DFT results

We ran DFT-HSE06 on the (Zr_Si–As_Si) defect complex in low quartz (silica) and found that its binding energy (positive if they attract) (As_Si(+1) + Zr_Si(0) → As_Si–Zr_Si(+1)) is 0.25 eV.
We ran DFT-HSE06 on Li on Zn's site next to N on Se's site in zinc-blende ZnSe in F-43m and found that its binding energy (positive if they attract) (Li_Zn(-1) + N_Se(-1) + h⁺ → Li_Zn–N_Se(-1)) is 0.38 eV and its binding energy (positive if they attract) (Li_Zn(-1) + N_Se(-1) → Li_Zn–N_Se(-2)) is -0.62 eV.
When Ga on Si's site next to interstitial Co in diamond cubic Si in Fd-3m is calculated with DFT-r2SCAN, the binding energy (positive if they attract) (Ga_Si(-1) + Co_i(+1) → Ga_Si–Co_i(0)) is 0.56 eV.
When the (Si_Hf–S_O) defect complex in monoclinic hafnium oxide is calculated with DFT-HSE06 (remark: S_O–Si_Hf(+4) has rearranged away from the named sites; a level of S_O–Si_Hf may be missing), the binding energy (positive if they attract) (S_O(+4) + Si_Hf(0) → S_O–Si_Hf(+4)) is 3.62 eV.
When the (V_O–Sb_Ge) defect complex in rutile germanium dioxide is calculated with DFT-HSE06, the binding energy (positive if they attract) (Sb_Ge(+1) + v_O(+2) → Sb_Ge–v_O(+3)) is -1.47 eV and the binding energy (positive if they attract) (Sb_Ge(+1) + v_O(0) → Sb_Ge–v_O(+1)) is 1.35 eV.
We ran DFT-HSE06 on the (O_i–F_O) defect complex in HZO in Pc, no. 7 (chemically ordered alloy) (remark: the host may rearrange around F_O–O_i(0)) and found that its binding energy (positive if they attract) (between neutral defects) is 2.96 eV.
When Cu on Zn's site next to Na on Zn's site in wurtzite ZnO in P63mc is calculated with PBE0 (remark: a level of Na_Zn may be missing), the binding energy (positive if they attract) (Cu_Zn(+1) + Na_Zn(-1) → Cu_Zn–Na_Zn(0)) is 0.64 eV and the binding energy (positive if they attract) (Cu_Zn(0) + Na_Zn(-1) → Cu_Zn–Na_Zn(-1)) is 0.14 eV.
We ran DFT-r2SCAN on the (H_i–V_In) defect complex in bixbyite indium oxide (remark: the host may rearrange around v_In–H_i(+2); the host may rearrange around v_In(+1)) and found that its binding energy (positive if they attract) (v_In(+1) + H_i(+1) → v_In–H_i(+2)) is 0.99 eV.
When the (H_i–C_Ga) defect complex in gallium nitride is calculated with DFT-HSE06, the binding energy (positive if they attract) (C_Ga(+1) + H_i(+1) → C_Ga–H_i(+2)) is 1.69 eV and the binding energy (positive if they attract) (C_Ga(+1) + H_i(-1) → C_Ga–H_i(0)) is 2.93 eV.
When the (Mg_Al–Li_Al) defect complex in aluminum nitride is calculated with DFT-r2SCAN, the binding energy (positive if they attract) (Li_Al(+1) + Mg_Al(0) → Li_Al–Mg_Al(+1)) is 0.11 eV, the binding energy (positive if they attract) (Li_Al(0) + Mg_Al(0) → Li_Al–Mg_Al(0)) is 0.38 eV, the binding energy (positive if they attract) (Li_Al(0) + Mg_Al(-1) → Li_Al–Mg_Al(-1)) is 0.18 eV, the binding energy (positive if they attract) (Li_Al(-1) + Mg_Al(-1) → Li_Al–Mg_Al(-2)) is -0.32 eV and the binding energy (positive if they attract) (Li_Al(-2) + Mg_Al(-1) → Li_Al–Mg_Al(-3)) is -1.18 eV.
When N on O's site next to a vacancy of O in theta-Al2O3 in C2/m is calculated with DFT-HSE06, the binding energy (positive if they attract) (Fermi level at the valence band's top) is -1.89 eV, the binding energy (positive if they attract) (Fermi level at mid-gap) is 1.56 eV, the binding energy (positive if they attract) (Fermi level at the conduction band's bottom) is 0.18 eV and the binding energy (positive if they attract) (between neutral defects) is 1.41 eV.
When the (F_i–Si_Ga) defect complex in IGZO in P2/m, no. 10 (chemically ordered alloy) is calculated with DFT-r2SCAN (remark: Si_Ga–F_i(0) can rearrange into a lower defect; Si_Ga–F_i can rearrange into a lower defect; F_i can rearrange into a lower defect), the binding energy (positive if they attract) (Si_Ga(+1) + F_i(-1) → Si_Ga–F_i(0)) is 0.32 eV.
When F on O's site next to La on Zr's site in ZrSiO4 in I41/amd is calculated with DFT-HSE06 (remark: F_O–La_Zr(-2) has rearranged away from the named sites; the host may rearrange around F_O–La_Zr(-2); the host may rearrange around F_O(-1)), the binding energy (positive if they attract) (Fermi level at the host's own trapped electron's level) is 0.02 eV.
When the (V_S–N_S) defect complex in molybdenite (molybdenum disulfide) in P63/mmc, no. 194 is calculated with DFT-HSE06, the binding energy (positive if they attract) (Fermi level at the valence band's top) is 1.25 eV, the binding energy (positive if they attract) (Fermi level at mid-gap) is 0.63 eV, the binding energy (positive if they attract) (Fermi level at the conduction band's bottom) is -0.05 eV and the binding energy (positive if they attract) (between neutral defects) is 1.04 eV.
We ran DFT-HSE06 on the (V_Ga–Ca_Ga) defect complex in beta-gallium oxide (remark: Ca_Ga–v_Ga(-4) may not be converged; Ca_Ga–v_Ga can rearrange into a lower defect; v_Ga can rearrange into a lower defect) and found that its binding energy (positive if they attract) (Ca_Ga(-1) + v_Ga(-3) → Ca_Ga–v_Ga(-4)) is -0.60 eV.
We ran DFT-r2SCAN on the (P_Si–Hf_Si) defect complex in beta-silicon nitride and found that its binding energy (positive if they attract) (Hf_Si(0) + P_Si(+1) → Hf_Si–P_Si(+1)) is 0.25 eV and its binding energy (positive if they attract) (Hf_Si(0) + P_Si(-1) → Hf_Si–P_Si(-1)) is 0.81 eV.
When the (V_O–N_O) defect complex in tetragonal rutile tin dioxide is calculated with PBE0, the binding energy (positive if they attract) (N_O(0) + v_O(+2) → N_O–v_O(+2)) is 0.35 eV and the binding energy (positive if they attract) (N_O(0) + v_O(+1) → N_O–v_O(+1)) is 1.39 eV.
We ran DFT-r2SCAN on the (N_O–Ge_Zr) defect complex in monoclinic zirconia and found that its binding energy (positive if they attract) (Ge_Zr(0) + N_O(+4) → Ge_Zr–N_O(+4)) is 1.55 eV, its binding energy (positive if they attract) (Ge_Zr(0) + N_O(+1) → Ge_Zr–N_O(+1)) is 1.30 eV, its binding energy (positive if they attract) (Ge_Zr(0) + N_O(-1) → Ge_Zr–N_O(-1)) is 0.37 eV and its binding energy (positive if they attract) (Ge_Zr(-2) + N_O(-1) → Ge_Zr–N_O(-3)) is -0.57 eV.
When the (V_C–V_C) defect complex in 3C-silicon carbide in F-43m, no. 216 is calculated with DFT-HSE06, the binding energy (positive if they attract) (v_C(+2) + v_C(+2) → v_C–v_C(+4)) is -1.38 eV, the binding energy (positive if they attract) (v_C(+1) + v_C(+2) → v_C–v_C(+3)) is -0.09 eV, the binding energy (positive if they attract) (v_C(+1) + v_C(+1) → v_C–v_C(+2)) is 1.14 eV, the binding energy (positive if they attract) (v_C(0) + v_C(+1) → v_C–v_C(+1)) is 1.55 eV and the binding energy (positive if they attract) (v_C(0) + v_C(0) → v_C–v_C(0)) is 1.55 eV.
We ran DFT-r2SCAN on Cl on Te's site next to a vacancy of Te in zinc-blende CdTe in F-43m and found that its binding energy (positive if they attract) (Cl_Te(+1) + v_Te(+2) → Cl_Te–v_Te(+3)) is -0.52 eV.
When the (Si_In–Mg_In) defect complex in indium phosphide is calculated with DFT-r2SCAN, the binding energy (positive if they attract) (Mg_In(-1) + Si_In(+1) → Mg_In–Si_In(0)) is 0.31 eV.
When the (Sr_La–Hf_La) defect complex in hexagonal lanthanum oxide in P-3m1, no. 164 is calculated with DFT-HSE06 (remark: the host may rearrange around Sr_La(+1)), the binding energy (positive if they attract) (Fermi level at the host's own trapped hole's level) is 0.34 eV.
When the (Ti_Hf–N_O) defect complex in hafnon (hafnium silicate) is calculated with DFT-r2SCAN, the binding energy (positive if they attract) (N_O(+3) + Ti_Hf(0) → N_O–Ti_Hf(+3)) is 1.19 eV, the binding energy (positive if they attract) (N_O(+2) + Ti_Hf(0) → N_O–Ti_Hf(+2)) is 0.86 eV, the binding energy (positive if they attract) (N_O(+1) + Ti_Hf(0) → N_O–Ti_Hf(+1)) is 0.49 eV, the binding energy (positive if they attract) (N_O(0) + Ti_Hf(0) → N_O–Ti_Hf(0)) is 0.26 eV, the binding energy (positive if they attract) (N_O(-1) + Ti_Hf(0) → N_O–Ti_Hf(-1)) is 0.60 eV and the binding energy (positive if they attract) (N_O(-1) + Ti_Hf(-1) → N_O–Ti_Hf(-2)) is -0.37 eV.
When a vacancy of P next to interstitial H in zinc-blende GaP in F-43m is calculated with DFT-HSE06 (remark: v_P–H_i(-2) can rearrange into a lower defect; v_P–H_i can rearrange into a lower defect; v_P(-3) can rearrange into a lower defect; v_P can rearrange into a lower defect; a lower state of v_P(-3) may be missing), the binding energy (positive if they attract) (Fermi level at the conduction band's bottom) is 0.97 eV.